r²SCAN run on ZrIr4Sn6 [I-42m] finished: shear modulus = 55.3 GPa, Young's modulus = 147 GPa, Poisson ratio = 0.33, density = 11.3 g/cm³, hydrostatic bulk modulus = 142 GPa, universal anisotropy index = 0.20
r²SCAN run on SrNi5P3 [Cmcm] finished: shear modulus = 76.9 GPa, Young's modulus = 198 GPa, Poisson ratio = 0.29, density = 6.52 g/cm³, hydrostatic bulk modulus = 155 GPa, universal anisotropy index = 0.21